## Ca12As5N2 (space group C2/m)
r2SCAN+rVV10 results
mean Bader basin volume (Ca): 17.6 Å³
mean Bader basin volume (As): 51.4 Å³
mean Bader basin volume (N): 23.2 Å³

## Ca2(O2)F5 (space group Cmmm)
DFT-r2SCAN results
mean Bader basin volume (Ca): 11.9 Å³
mean Bader basin volume (O): 12.4 Å³
mean Bader basin volume (F): 17.3 Å³

## Sr4CrNb3O12 (space group Im-3m)
r2SCAN+U results
mean Bader basin volume (Sr): 16.2 Å³
mean Bader basin volume (Cr): 7.6 Å³
mean Bader basin volume (Nb): 9.2 Å³
mean Bader basin volume (O): 12.9 Å³

## YAg2Te3 (space group C2/m)
r2SCAN+rVV10 results
mean Bader basin volume (Ag): 22.4 Å³
mean Bader basin volume (Y): 16.0 Å³
mean Bader basin volume (Te): 38.7 Å³